Computed values

HfGeO4 (I41/a)
functional: G0W0@r2SCAN
calculated G₀W₀ quasiparticle band gap: 6.87 eV